[r2SCAN+rVV10] Fr2SeCl4 (I4/mmm, No. 139): minimum Se–Cl interatomic distance = 2.47 Å, minimum Fr–Cl interatomic distance = 3.58 Å
[r2SCAN+rVV10] AuTe2I (Pmma): bulk elastic modulus = 39 GPa
[r2SCAN+rVV10] Sr2SeCl2 (R-3m, No. 166): electron mass m* in the basal (ab) plane = 0.54 m₀, effective mass of electrons along the crystallographic c axis = 1.2 m₀
[r2SCAN] MgTaRh2 (P4/mmm, No. 123): density of states at the Fermi energy including spin-orbit interaction = 0.67 per eV per atom, binding energy per atom relative to free atoms (SOC included) = 5.53 eV/atom
[r2SCAN] La2RhIrGa (P4/nmm, No. 129): zz component of the Rh electric-field-gradient tensor in its principal axis system = 5.80 ×10²¹ V/m², asymmetry parameter η of the Rh EFG tensor = 0.00, zz component of the Ga electric-field-gradient tensor in its principal axis system = -0.02 ×10²¹ V/m²
[r2SCAN] Mn5Ru3 (Cmmm, No. 65): real permittivity ε′ at 633 nm = 3.8, imaginary permittivity ε″ at 633 nm = 35
[HISS+SOC] Xe (Fm-3m, No. 225): computed Eg = 7.39 eV; vs experimental value: Xe (solid): band gap 9.28 eV (Wannier exciton series limit, exciton absorption spectra)
[r2SCAN] Li2LaInO4 (I-42m, No. 121): non-SOC r2SCAN band gap = 3.70 eV
[r2SCAN] Th3B2C3 (P2/m, No. 10): cell volume per atom = 16.2 Å³ per atom
[SevenNet-l3i5 (machine-learned potential)] TaCo2B2 (I4/mmm), -1.5% biaxial strain in the (110) plane: energy difference ΔE with respect to the unstrained lattice = 7.140 meV per atom, mean in-plane stress σ∥ (positive = tensile) = -7.938 GPa
[HSE06] Ba3In2O5Se (P4/mmm, No. 123): formation energy from the elements = -2.14 eV/atom
[r2SCAN] Al22.1Ca16.6Ge3.8O57.4 glass (remark: a learned potential made the glass): static dielectric constant = 9.138
[r2SCAN shifted to the HSE06 gap + SOC] NaTl(BH4)2 (R-3m, No. 166): photon energy hν at the 1 per micron onset of direct absorption = 5.23 eV, computed optical absorption onset relative to Eg = 0.51 eV, photon energy hν at the 10 per micron onset of direct absorption = 5.41 eV, absorption coefficient at 589 nm from direct transitions = 0.00 per μm, maximum theoretical PV efficiency for a 0.5-micrometer-thick absorber (direct absorption only) = 0.0 %
[MS2] SrGeSSe (P4/mmm, No. 123): electron effective mass = 0.18 m₀
[r2SCAN+rVV10 with HSE06 band edges] TiSi(001)/LaCuO2(11-20), coincidence cell 3 (remark: this method failed a lab check: a barrier's change between two metals on one substrate): n-type Schottky barrier = 1.24 eV, p-type Schottky barrier = 2.58 eV
[MACE-MPA-0 (machine-learned potential)] Cu7AgIn (Imm2, No. 44): bulk elastic modulus = 112 GPa